Li2RaMnV2O8 (space group P-3) / r²SCAN+U / net magnetic moment 0.00 μB/formula unit
Na6AgCl8 (space group No. 139) / r²SCAN / magnetic moment per formula unit 0.00 μB
KCdTl (space group No. 129) / rev-vdW-DF2 / net magnetic moment 0.00 μB per formula unit
ilmenite-type ZnSnO3 (space group R-3) / r²SCAN+rVV10 / magnetic moment 0.00 μB per formula unit
Al2SbSe4 (space group No. 126) / HSE06+D3 / magnetic moment 0.00 μB per formula unit
chalcopyrite copper indium diselenide (space group No. 122) / r²SCAN+rVV10 / magnetic moment 0.00 μB/formula unit
CaGeSi4 (space group No. 164) / r²SCAN / total spin moment 0.00 μB per formula unit
Na2AgAsCl6 (space group R3) / r²SCAN+rVV10 / magnetic moment 0.00 μB/formula unit
Y4MgPd (space group F-43m) / r²SCAN (remark: the magnetic order is undecided) / net moment 0.61 μB per formula unit
Sr2CoSi2O7 (space group P-421m) / r²SCAN+U / net moment per formula unit 0.00 μB
Mn2P4O13 (space group No. 14) / r²SCAN+U / net magnetic moment 0.00 μB per formula unit
V3Ga2Al (space group Cmmm) / r²SCAN / magnetic moment 0.00 μB per formula unit
scandium tantalate (space group No. 119) / r²SCAN / total spin moment 0.00 μB per formula unit
La4CoNi3O10 (space group No. 2) / PBEsol (remark: another spin order may be lower) / magnetic moment per formula unit 3.82 μB
half-Heusler HoAuPb / WC (remark: other calculations of this phase find no net moment) / magnetic moment 3.68 μB per formula unit
Co5Si9P (space group No. 160) / r²SCAN / magnetic moment 0.00 μB/formula unit
MgTi3Fe4 (space group No. 166) / PBEsol (remark: another spin order may be lower) / total magnetic moment per formula unit 1.23 μB
Cr3TiN4 (space group No. 187) / r²SCAN / total magnetic moment per formula unit 0.00 μB
BiAsO4 (space group P21/m) / r²SCAN+rVV10 / total magnetic moment 0.00 μB/formula unit
CsIn2GaTh3Te3 (space group C2/m) / r²SCAN+rVV10 / net moment 0.00 μB/formula unit
LiSr3SbO6 (space group No. 167) / r²SCAN / net moment 0.00 μB per formula unit
SrYAl2Si2 (space group No. 194) / r²SCAN / magnetic moment per formula unit 0.00 μB
MnNi5Al (space group No. 123) / rev-vdW-DF2 (remark: not the ground state) / magnetic moment 0.00 μB per formula unit
Ag2HgSiTe4 (space group No. 82) / r²SCAN+rVV10 / total magnetic moment 0.00 μB per formula unit
Cs5NpSe6 (space group No. 12) / r²SCAN+rVV10 / total spin moment per formula unit 0.00 μB
TlGaSi7Te12 (space group No. 1) / HSE06 / magnetic moment 0.00 μB/formula unit
KAg2Sb (space group No. 63) / PBEsol / net magnetic moment 0.00 μB/formula unit
WMo4Cr (space group P4/mmm) / r²SCAN / net magnetic moment 0.32 μB per formula unit
Na2Mn3O7 (space group No. 2) / r²SCAN / net moment 0.00 μB per formula unit
rubidium hexafluorotantalate (space group No. 194) / PBE / net moment 0.00 μB per formula unit
wurtzite-stannite copper zinc silicon selenide / r²SCANh / total spin moment 0.00 μB per formula unit
Zn2SbFe3O8 (space group No. 166) / rev-vdW-DF2 (remark: another spin order may be lower) / net magnetic moment 13.00 μB per formula unit